Simulation summary

According to DFT (r2SCAN), TiSc4Sb5 in I4/mmm has an energy above the convex hull of 48 meV per atom, a cohesive energy (E_coh) of 4.31 eV per atom, a D(EF) of 0.39 per eV per atom, a bare linear specific-heat coefficient γb of 9.2 mJ/(mol K²), a ρ of 5.63 g/cm3 and a heat of formation with spin-orbit effects included of -0.962 eV per atom.
According to DFT (r2SCAN), Be2CuNi3 in P4/mmm has an energy above the convex hull of 10 meV per atom, a cohesive energy (E_coh) of 4.54 eV per atom, a D(EF) of 0.32 per eV per atom, a bare linear specific-heat coefficient γb of 4.56 mJ/(mol K²) and a ρ of 7.59 g/cm3.